{"compound": "tetragonal Hf12Re3Ir49", "space_group": "I4/mmm", "method": "r2SCAN", "volume of the unit cell (128 atoms) [Å³]": 1929}
{"compound": "triclinic InCr(BF4)F2", "space_group": "P1", "method": "r2SCAN+U", "volume of the unit cell [Å³]": 147.6, "number of formula units Z": 1}